r²SCAN+D3 gives amorphous Ge16Sb14Se70 (remark: a learned potential made the glass) a form. energy of -0.147 eV atom⁻¹.

r²SCAN+D3 predicts that amorphous arsenic-antimony-selenium-sulfur (38 at.% As, 9 at.% Sb, 45.6 at.% Se and 7.4 at.% S) (remark: a learned potential made the glass) has a form. energy of -0.052 eV atom⁻¹.

r2SCAN meta-GGA predicts that amorphous Si₂₅.₉Ta₅.₂Sc₁.₆O₆₇.₃ (remark: a learned potential made the glass) has a form. energy of -2.943 eV atom⁻¹.

r2SCAN meta-GGA gives amorphous Si₂₂.₄La₁₃.₁O₆₄.₅ (remark: a learned potential made the glass) a form. energy of -3.225 eV atom⁻¹.

r²SCAN+D3 predicts that amorphous As21Sb13Ge6S60 (remark: a learned potential made the glass) has a form. energy of -0.160 eV atom⁻¹.

r2SCAN meta-GGA gives amorphous Si87Sc13 oxynitride with 23% N (remark: a learned potential made the glass) a form. energy of -2.493 eV atom⁻¹.

r2SCAN meta-GGA predicts that Si₀.₈₇Al₀.₁₃O₁.₉₃₅ glass (remark: a learned potential made the glass) has a form. energy of -2.920 eV atom⁻¹.

r²SCAN+D3 gives amorphous germanium-silicon-sulfur (13.5 at.% Ge, 20 at.% Si and 66.5 at.% S) (remark: a learned potential made the glass) a form. energy of -0.494 eV atom⁻¹.